delafossite copper gallium oxide (CuGaO2), under 15 GPa pressure by DFT (PBEsol) => entropy at 298.15 K 76.88 J/(mol K) [observed: CuGaO2 (R-3m) at ambient pressure: standard entropy 83.3 J/(mol K) (298 K)]